Q: What does r2SCAN give for Sr(OH)I in Pnma, no. 62?
A: The isochoric heat capacity (50 K) is 34.0 J/(mol K), the isochoric heat capacity (100 K) is 51.6 J/(mol K), the isochoric heat capacity (200 K) is 70.4 J/(mol K), the isochoric heat capacity (298 K) is 79.6 J/(mol K), the isochoric heat capacity (600 K) is 88.0 J/(mol K) and the isochoric heat capacity (1000 K) is 91.2 J/(mol K).

Task: estimate the r2SCAN result for La3Ge6N11 in P4bm, no. 100.
Answer: isochoric heat capacity (50 K) 62 J/(mol K), isochoric heat capacity (100 K) 162 J/(mol K), isochoric heat capacity (200 K) 288 J/(mol K), isochoric heat capacity (298 K) 362 J/(mol K), isochoric heat capacity (600 K) 452 J/(mol K) and isochoric heat capacity (1000 K) 480 J/(mol K)

Task: estimate the r²SCAN+rVV10 result for the strontium iodide SrI2 in Pnma, no. 62.
Answer: isochoric heat capacity (50 K) 48.6 J/(mol K), isochoric heat capacity (100 K) 66.3 J/(mol K), isochoric heat capacity (200 K) 72.6 J/(mol K), isochoric heat capacity (298 K) 73.8 J/(mol K), isochoric heat capacity (600 K) 74.7 J/(mol K) and isochoric heat capacity (1000 K) 74.7 J/(mol K)
When SrI2 (Pbca) is measured, the heat capacity is 78 J/(mol K) (298 K).

Task: estimate the r2SCAN result for the lithium molybdenum nitride Li6MoN4 in P42/nmc, no. 137.
Answer: isochoric heat capacity (50 K) 9 J/(mol K), isochoric heat capacity (100 K) 44 J/(mol K), isochoric heat capacity (200 K) 134 J/(mol K), isochoric heat capacity (298 K) 189 J/(mol K), isochoric heat capacity (600 K) 248 J/(mol K) and isochoric heat capacity (1000 K) 264 J/(mol K)

Task: estimate the r²SCAN+rVV10 result for the silver tantalum fluoride AgTa2F12 in P-1, no. 2.
Answer: isochoric heat capacity (50 K) 90 J/(mol K), isochoric heat capacity (100 K) 176 J/(mol K), isochoric heat capacity (200 K) 264 J/(mol K), isochoric heat capacity (298 K) 308 J/(mol K), isochoric heat capacity (600 K) 352 J/(mol K) and isochoric heat capacity (1000 K) 366 J/(mol K)

Q: What does r2SCAN give for La3In2Ga3O12 in Ia-3d?
A: The isochoric heat capacity (50 K) is 62 J/(mol K), the isochoric heat capacity (100 K) is 170 J/(mol K), the isochoric heat capacity (200 K) is 322 J/(mol K), the isochoric heat capacity (298 K) is 396 J/(mol K), the isochoric heat capacity (600 K) is 468 J/(mol K) and the isochoric heat capacity (1000 K) is 488 J/(mol K).

Task: estimate the r²SCAN+rVV10 result for Ba3YInS6 in R-3c.
Answer: isochoric heat capacity (50 K) 88 J/(mol K), isochoric heat capacity (100 K) 177 J/(mol K), isochoric heat capacity (200 K) 241 J/(mol K), isochoric heat capacity (298 K) 258 J/(mol K), isochoric heat capacity (600 K) 271 J/(mol K) and isochoric heat capacity (1000 K) 273 J/(mol K)

Task: estimate the r²SCAN+rVV10 result for AgCuCdSnSe4 in I-4.
Answer: isochoric heat capacity (50 K) 87.2 J/(mol K), isochoric heat capacity (100 K) 147.2 J/(mol K), isochoric heat capacity (200 K) 183.2 J/(mol K), isochoric heat capacity (298 K) 192.0 J/(mol K), isochoric heat capacity (600 K) 197.6 J/(mol K) and isochoric heat capacity (1000 K) 199.2 J/(mol K)

Q: What does r²SCAN+U give for the magnesium manganese gallium oxide MgMn2GaO6 in P1, no. 1?
A: The isochoric heat capacity (50 K) is 12 J/(mol K), the isochoric heat capacity (100 K) is 53 J/(mol K), the isochoric heat capacity (200 K) is 138 J/(mol K), the isochoric heat capacity (298 K) is 184 J/(mol K), the isochoric heat capacity (600 K) is 230 J/(mol K) and the isochoric heat capacity (1000 K) is 242 J/(mol K).

Task: estimate the r²SCAN+U result for CaNi3(P2O7)2 in P21/c.
Answer: isochoric heat capacity (50 K) 42 J/(mol K), isochoric heat capacity (100 K) 139 J/(mol K), isochoric heat capacity (200 K) 277 J/(mol K), isochoric heat capacity (298 K) 359 J/(mol K), isochoric heat capacity (600 K) 473 J/(mol K) and isochoric heat capacity (1000 K) 517 J/(mol K)

Task: estimate the r²SCAN+rVV10 result for the barium strontium calcium telluride BaSrCa2Te4 in P2/m, no. 10.
Answer: isochoric heat capacity (50 K) 100.8 J/(mol K), isochoric heat capacity (100 K) 162.4 J/(mol K), isochoric heat capacity (200 K) 188.8 J/(mol K), isochoric heat capacity (298 K) 194.4 J/(mol K), isochoric heat capacity (600 K) 198.4 J/(mol K) and isochoric heat capacity (1000 K) 199.2 J/(mol K)

Task: estimate the r2SCAN result for BaCdAs2O7 in P-1, no. 2.
Answer: isochoric heat capacity (50 K) 52 J/(mol K), isochoric heat capacity (100 K) 108 J/(mol K), isochoric heat capacity (200 K) 172 J/(mol K), isochoric heat capacity (298 K) 208 J/(mol K), isochoric heat capacity (600 K) 251 J/(mol K) and isochoric heat capacity (1000 K) 265 J/(mol K)

Q: What does r2SCAN give for Na2BSO4F3 in P-1, no. 2?
A: The isochoric heat capacity (50 K) is 43 J/(mol K), the isochoric heat capacity (100 K) is 94 J/(mol K), the isochoric heat capacity (200 K) is 151 J/(mol K), the isochoric heat capacity (298 K) is 185 J/(mol K), the isochoric heat capacity (600 K) is 238 J/(mol K) and the isochoric heat capacity (1000 K) is 260 J/(mol K).

Task: estimate the r2SCAN result for the copper zinc tin oxide CuZnSnO4 in Imma, no. 74.
Answer: isochoric heat capacity (50 K) 19.6 J/(mol K), isochoric heat capacity (100 K) 55.3 J/(mol K), isochoric heat capacity (200 K) 107.8 J/(mol K), isochoric heat capacity (298 K) 135.8 J/(mol K), isochoric heat capacity (600 K) 163.1 J/(mol K) and isochoric heat capacity (1000 K) 170.1 J/(mol K)

Q: What does r2SCAN give for K2Hf3OF12 in R-3m?
A: The isochoric heat capacity (50 K) is 74 J/(mol K), the isochoric heat capacity (100 K) is 184 J/(mol K), the isochoric heat capacity (200 K) is 317 J/(mol K), the isochoric heat capacity (298 K) is 376 J/(mol K), the isochoric heat capacity (600 K) is 428 J/(mol K) and the isochoric heat capacity (1000 K) is 441 J/(mol K).

Q: What does r²SCAN+rVV10 give for Zn5Te4S in Imm2, no. 44?
A: The isochoric heat capacity (50 K) is 94 J/(mol K), the isochoric heat capacity (100 K) is 174 J/(mol K), the isochoric heat capacity (200 K) is 225 J/(mol K), the isochoric heat capacity (298 K) is 238 J/(mol K), the isochoric heat capacity (600 K) is 246 J/(mol K) and the isochoric heat capacity (1000 K) is 248 J/(mol K).

Task: estimate the r2SCAN result for the ruthenium iridium oxide Ru3IrO8 in Immm, no. 71.
Answer: isochoric heat capacity (50 K) 16 J/(mol K), isochoric heat capacity (100 K) 64 J/(mol K), isochoric heat capacity (200 K) 154 J/(mol K), isochoric heat capacity (298 K) 210 J/(mol K), isochoric heat capacity (600 K) 271 J/(mol K) and isochoric heat capacity (1000 K) 288 J/(mol K)

Q: What does r2SCAN give for ScFe6Sn6 intermetallic in P6/mmm, no. 191?
A: The isochoric heat capacity (50 K) is 91 J/(mol K), the isochoric heat capacity (100 K) is 212 J/(mol K), the isochoric heat capacity (200 K) is 289 J/(mol K), the isochoric heat capacity (298 K) is 307 J/(mol K), the isochoric heat capacity (600 K) is 320 J/(mol K) and the isochoric heat capacity (1000 K) is 322 J/(mol K).

Q: What does r2SCAN give for CuZn2AlS4 in I-42m?
A: The isochoric heat capacity (50 K) is 44.0 J/(mol K), the isochoric heat capacity (100 K) is 96.0 J/(mol K), the isochoric heat capacity (200 K) is 154.4 J/(mol K), the isochoric heat capacity (298 K) is 176.0 J/(mol K), the isochoric heat capacity (600 K) is 192.8 J/(mol K) and the isochoric heat capacity (1000 K) is 196.8 J/(mol K).

Q: What does r2SCAN give for NaTl3Cu4Te2O12 in C2/m, no. 12?
A: The isochoric heat capacity (50 K) is 123 J/(mol K), the isochoric heat capacity (100 K) is 224 J/(mol K), the isochoric heat capacity (200 K) is 365 J/(mol K), the isochoric heat capacity (298 K) is 442 J/(mol K), the isochoric heat capacity (600 K) is 517 J/(mol K) and the isochoric heat capacity (1000 K) is 537 J/(mol K).

Task: estimate the r2SCAN result for Sm3SbO7 in Cmcm, no. 63.
Answer: isochoric heat capacity (50 K) 41 J/(mol K), isochoric heat capacity (100 K) 98 J/(mol K), isochoric heat capacity (200 K) 177 J/(mol K), isochoric heat capacity (298 K) 218 J/(mol K), isochoric heat capacity (600 K) 257 J/(mol K) and isochoric heat capacity (1000 K) 267 J/(mol K)

Q: What does r²SCAN+rVV10 give for the barium silver telluride BaAg4Te3 in P4/mmm, no. 123?
A: The isochoric heat capacity (50 K) is 134.4 J/(mol K), the isochoric heat capacity (100 K) is 177.6 J/(mol K), the isochoric heat capacity (200 K) is 193.6 J/(mol K), the isochoric heat capacity (298 K) is 196.8 J/(mol K), the isochoric heat capacity (600 K) is 199.2 J/(mol K) and the isochoric heat capacity (1000 K) is 199.2 J/(mol K).

Q: What does r2SCAN give for the bismuth molybdenum oxide Bi10Mo3O24 in C2, no. 5?
A: The isochoric heat capacity (50 K) is 233 J/(mol K), the isochoric heat capacity (100 K) is 418 J/(mol K), the isochoric heat capacity (200 K) is 640 J/(mol K), the isochoric heat capacity (298 K) is 747 J/(mol K), the isochoric heat capacity (600 K) is 866 J/(mol K) and the isochoric heat capacity (1000 K) is 899 J/(mol K).

Task: estimate the r2SCAN result for the zinc hafnium nitride ZnHfN2 in P3m1, no. 156.
Answer: isochoric heat capacity (50 K) 16.8 J/(mol K), isochoric heat capacity (100 K) 36.8 J/(mol K), isochoric heat capacity (200 K) 62.8 J/(mol K), isochoric heat capacity (298 K) 77.6 J/(mol K), isochoric heat capacity (600 K) 92.8 J/(mol K) and isochoric heat capacity (1000 K) 97.2 J/(mol K)